Simulation summary

## WYB4 in Pbam, #55
r2SCAN+rVV10 results
effective hole mass mh* along the direction of largest mass: 2.55 mₑ
separation ΔE between the top valence band and the next lower band at the hole band edge: 0.00 eV
minimum energy spacing between the highest and second-highest valence bands near the band edge: 0.00 eV
splitting between the spin-up and spin-down valence band maxima: 0.00 eV